Calculated properties

Formula & Symmetry & Method & Enthalpy of mixing ΔH_mix with respect to pure I41/amd tin and I41/amd lead [meV per atom] \\
\hline
SnPb intermetallic & I-4m2 & HSE06 & 28.66 \\